First-principles data

orthorhombic La₂Ni₂Au in No. 65 by DFT (r2SCAN) => unit cell volume 213.9 Å³, number of formula units Z 2, volume per atom 21.39 Å³
orthorhombic In₅AsSb₄ in No. 44 by PET-OMAD-S+D3(BJ) (machine-learned potential) => conventional cell volume 641.2 Å³, number of formula units Z 2, volume per atom 32.06 Å³
nitinol austenite by DFT-PBEsol => volume of the conventional unit cell 26.20 Å³, number of atoms in the cell 2
orthorhombic Fe₃RhCo₂ in No. 51 by MACE-MPA-0 (machine-learned potential) => cell volume V (12 atoms) 148.7 Å³
indium phosphide by DFT-PBEsol => volume of the unit cell 203.1 Å³, number of atoms in the cell 8
monoclinic Bi₂ZnO₂F₄ in No. 14 by hybrid DFT (HSE06) => cell volume V 489.2 Å³, number of formula units Z 4, volume per atom 13.59 Å³
Mn2CoAuGe2 in P-6m2 by MACE-MPA-0 (machine-learned potential) (remark: not the ground state) => unit-cell volume 89.08 Å³, number of atoms in the cell 6
orthorhombic Pd₅Ag₃ in No. 65 by PET-OMAD-S (machine-learned potential) => volume of the unit cell (Z = 2) 244.0 Å³, volume per atom 15.25 Å³